Computed values

Task: estimate the DFT-PBEsol result for Cs3Ag3AsP (space group R3m).
Answer: cell volume V (hexagonal axes) 745.4 Å³ and number of atoms in the cell 24

Q: What does r²SCAN+U give for YIG garnet?
A: The conventional cell volume is 1904 Å³ and the number of formula units Z is 8.

Q: What does DFT-HSE06 give for Y2ZnPtO6 (space group C2/m)?
A: The cell volume V is 237.3 Å³, the number of formula units Z is 2 and the volume per atom is 11.87 Å³.

Q: What does DFT-r2SCAN give for NpThNa2N4 (space group P2/m)?
A: The unit cell volume (Z = 1) is 124.7 Å³ and the volume per atom is 15.59 Å³.